Computed values

crystal	symmetry	system	functional	result
In4Al2N3As3	P3m1	-	WC	DOS within ~0.4 eV of EF 0.118 states/eV per atom
Ni2Sc6Ge	Immm, no. 71	-	r²SCAN	bulk modulus B0 81 GPa
YMoO3	Pnma	-	r2SCAN+U	saturation magnetization 0.00 T; E(lowest non-FM order) − E(FM) -59 meV per magnetic atom
NiAs-type SnIr	P63/mmc, no. 194	under biaxial strain of +1.5% in the (11-20) plane	r²SCAN	strain component in the direction normal to (11-20) -2.015 %